Simulation summary

Crystal  Symmetry  Functional  Result
Sr3Al2As3P  C2  DFT (r2SCAN)  volume of the conventional unit cell (Z = 4) 952.0 Å³
B2 PdAl  Pm-3m, cubic  SevenNet-0 (machine-learned potential)  volume of the conventional unit cell (2 atoms) 29.20 Å³; volume per atom 14.60 Å³
IrO2  P42/mnm  DFT-PBEsol  volume of the conventional unit cell 63.65 Å³; number of formula units Z 2
In3Al2BSb6  P3m1  DFT-PBEsol  volume of the conventional unit cell (Z = 1) 360.1 Å³
8H-SiC  -  hybrid DFT (HSE06)  volume of the conventional unit cell (16 atoms) 164.5 Å³; volume per atom 10.28 Å³
Zn3Al4Cr2O12  C2/m, monoclinic  r2SCAN+U  volume of the conventional unit cell (84 atoms) 816.5 Å³
Pb4HgS4Te  I4/m, tetragonal  MACE-MPA-0 (machine-learned potential)  volume of the conventional unit cell (Z = 2) 607.0 Å³
Pt6HfO8  Fm-3m, cubic  DFT (r2SCAN)  volume of the conventional unit cell (Z = 4) 874.2 Å³